Simulation summary

Within r2SCAN+rVV10, Zr2AtCl5 (Amm2, no. 38) is found to have a formation energy per atom of -1.89 eV per atom.
Within DFT (r2SCAN), SrTiRhP2 (I-4m2) is found to have a formation energy per atom of -1.19 eV per atom.
Within DFT (r2SCAN), ordered BeTe0.6Se0.4 (I-4m2, no. 119) is found to have a formation energy per atom of -0.62 eV per atom.
Within DFT (r2SCAN), Li3AgU3Se8 (R-3m) is found to have a formation energy per atom of -1.35 eV per atom.
Within r2SCAN+rVV10, Ga4GeAs2Se (I-42m, no. 121) is found to have a formation energy per atom of -0.39 eV per atom.
Within hybrid DFT (HSE06), Cu2CdSiS4 (P-42m, no. 111) is found to have a formation energy per atom of -0.62 eV per atom.
Within DFT (PBEsol), Li4RuO4 (I4/m) is found to have a formation energy per atom of -1.58 eV per atom.
HfCoSn (P-62c, no. 190) (nonmagnetic calculation) was studied in DFT (r2SCAN), where its formation energy per atom equals -0.36 eV per atom.
Mg2LaS3 (P-3m1, no. 164) was studied in PET-OMat-S (machine-learned potential), where its formation energy per atom equals -1.58 eV per atom.
Within r2SCAN+rVV10, GaAsTe2 (R-3m, no. 166) is found to have a formation energy per atom of -0.05 eV per atom.
Within DFT (PBEsol), Ti4Ru3Cu (Fmmm, no. 69) is found to have a formation energy per atom of -0.55 eV per atom.
MnAgF6 (R-3, no. 148) was studied in DFT (r2SCAN) (remark: doubtful), where its formation energy per atom equals -2.13 eV per atom.